Calculated properties

* AuCl6HgTl2 (space group C2/m, no. 12): r²SCAN+rVV10 shifted to the HSE06 gap refractive index at long wavelengths 2.19, electronic permittivity 4.81, refractive index at 589 nm 1.96, birefringence at long wavelengths 0.341, birefringence at 589 nm 0.644, onset of direct absorption at 1 per μm 1.55 eV
* SiC3H9Cl (space group P21/m, no. 11): r²SCAN+rVV10 shifted to the HSE06 gap refractive index at long wavelengths 1.57, electronic permittivity 2.45, refractive index at 589 nm 1.58, birefringence at long wavelengths 0.043, birefringence at 589 nm 0.045, Abbe number 57
* CeGeKS4 (space group P21, no. 4): r²SCAN+rVV10 shifted to the HSE06 gap refractive index at long wavelengths 2.05, electronic permittivity 4.20, refractive index at 589 nm 2.10, birefringence at long wavelengths 0.080, birefringence at 589 nm 0.092, Abbe number 29
* RbAc2PaS6 (space group R3): r²SCAN+rVV10 shifted to the HSE06 gap refractive index at long wavelengths 2.19, electronic permittivity 4.78, refractive index at 589 nm 2.29, birefringence at long wavelengths 0.018, birefringence at 589 nm 0.018, Abbe number 14
* AsSbSr2Zn (space group Cmc21, no. 36): r²SCAN+rVV10 shifted to the HSE06 gap refractive index at long wavelengths 3.17, electronic permittivity 10.1, refractive index at 589 nm 3.68, birefringence at long wavelengths 0.044, birefringence at 589 nm 0.257, onset of direct absorption at 1 per μm 1.06 eV
* Cs8HfMo6O24 (space group C2/m, no. 12): r²SCAN shifted to the HSE06 gap refractive index at long wavelengths 1.82, electronic permittivity 3.30, refractive index at 589 nm 1.85, birefringence at long wavelengths 0.026, birefringence at 589 nm 0.028, Abbe number 35
* CuScSe2 (space group C2/m, no. 12): r²SCAN shifted to the HSE06 gap refractive index at long wavelengths 3.04, electronic permittivity 9.27, refractive index at 589 nm 3.88, birefringence at long wavelengths 0.045, birefringence at 589 nm 0.202, onset of direct absorption at 1 per μm 2.08 eV
* C12H16CoN6O2S2 (space group P-1, no. 2): r²SCAN+rVV10 shifted to the HSE06 gap refractive index at long wavelengths 1.77, electronic permittivity 3.13, refractive index at 589 nm 1.82, birefringence at long wavelengths 0.210, birefringence at 589 nm 0.233, Abbe number 20